Computed values

GeP [Cmc2₁, orthorhombic] / r2SCAN+rVV10 shifted to the HSE06 gap / n_∞: 3.22 / high-frequency dielectric constant: 10.3 / refractive index at a wavelength of 589 nm: 3.70 / long-wavelength refractive-index anisotropy: 0.085 / refractive-index anisotropy at 589 nm: 0.113 / direct absorption onset at α = 1 μm⁻¹: 2.07 eV
CrHfN₂ [I4₁/amd, tetragonal] / r²SCAN / second-order elastic constant C11: 460 GPa / second-order elastic constant C12: 131 GPa / second-order elastic constant C13: 102 GPa / second-order elastic constant C33: 548 GPa / second-order elastic constant C44: 149 GPa / second-order elastic constant C66: 129 GPa
YF₃ [P6₃/mmc, hexagonal] / PBE0-1/3 / calculated band gap E_g: 11.69 eV
SrCaTeSe [R3m], La on Ca's site, in the growth that favours it most / r2SCAN+rVV10 with HSE06 band edges / defect formation energy with E_F halfway between the VBM and CBM: -0.52 eV
Y5Si3 [I4/mcm], neutral Si vacancy (10-fold site), 32-atom cell / GGA-PBEsol (remark: doubtful: it relaxed to a cell whose proportions differ from the given one's by over 8%) / density of states N(E) averaged over approximately E_F ± 0.4 eV: 1.141 states/eV per atom
Ta₇Mo [R-3m, rhombohedral], [1-100] axis strained uniaxially by +2.4% / r²SCAN / density of states N(E) averaged over approximately E_F ± 0.2 eV: 1.135 states/eV per atom / strain energy: 5.198 meV per atom / uniaxial stress σ (positive in tension): 3.934 GPa
Ca₂Ag₂US₆ [C2/m, monoclinic] / r2SCAN+rVV10 / volume per atom: 23.7 A^3/atom
ScNiCu [Imma, orthorhombic] / GGA-PBEsol / softest optical mode frequency at q = 0 (negative if unstable): 106.0 cm^-1 / total EPC strength λ: 0.294 / electron mean free path at room temperature: 5.574 nm
Ba₆CeO₈ [Fm-3m, cubic], (210) surface plane / r²SCAN / surface formation energy: 0.67 J/m2
CsTlPb₂Br₆ [R3, rhombohedral] / r2SCAN+rVV10 / electron effective mass: 0.87 mₑ
geminite (CuHAsO₄·H₂O) / HSE / largest magnitude of the magnetisation integrated over one Cu-centred atomic sphere: 0.79 Bohr magnetons
Mn₂Pt₆B [Fm-3m, cubic], neutral manganese-site vacancy (V_Mn) / r²SCAN / total magnetic moment change ΔM upon vacancy formation: -4.8 Bohr magnetons